DFT results

[HSE06 + spin-orbit coupling] stibnite antimony(III) sulfide [Pnma, no. 62]: Seebeck coefficient at zero doping and T = 900 K = -510 μV/K
[r2SCAN+U] MnSnF4(1-10) surface [P-1, no. 2], terminated by a half layer of Sn2F2 over F, from the bulk band edges: surface electron affinity (EA) = 2.68 eV
[r2SCAN+rVV10] cristobalite-type boron orthophosphate, temperature: 300: lattice thermal conductivity κL in the c direction at 300 K from the phonon BTE with the r2SCAN functional = 53.42 W/m-K
[r2SCAN+rVV10] a-Al0.78P0.12Si0.1Ox (remark: a learned potential made the glass; this method failed its lab check; its conductivities tend to be low): kAF (T = 300 K) = 1.18 W/m-K, coefficient of thermal diffusivity at 300 K = 0.532 mm²/s